Crystal, Symmetry, Case, Theory, Remark, Mean coefficient of linear thermal expansion at T = 300 K [ppm/K], measured
cubic cadmium sulphide, "F-43m, no. 216", at 2 GPa, DFT (PBEsol), doubtful, 1.012, "CdS (hexagonal, P63mc) at ambient pressure: linear thermal expansion coefficient = 4 10⁻⁶/K (300 K)"
zinc-blende ZnS, F-43m, at 10 GPa, DFT-LDA, doubtful, 1.516, "ZnS (zinc blende, F-43m) at ambient pressure: linear thermal expansion coefficient = 6.6 10⁻⁶/K (298 K)"